| Formula | Space group | Method | Resistivity × MFP, worst axis [×10⁻¹⁶ Ω m²] |
|---|---|---|---|
| Nb5V | Cmmm | r²SCAN | 9.34 |
| La5Pd5Ag2 | C2/m | r²SCAN | 34.9 |
| Bi<sub>2</sub>Au<sub>2</sub>PdSb<sub>2</sub> | C2/m | r2SCAN+rVV10 | 17.6 |
| YRh3P | I4mm | r²SCAN | 18.0 |
| ZnAgSr | Imm2 | r²SCAN | 30.2 |
| Hf3FeC | Cmcm | r²SCAN | 60.3 |
| NiSc<sub>3</sub> | Pnma | r²SCAN | 27.5 |
| HfInTe<sub>2</sub> | P-3m1 | r2SCAN+rVV10 | 32.9 |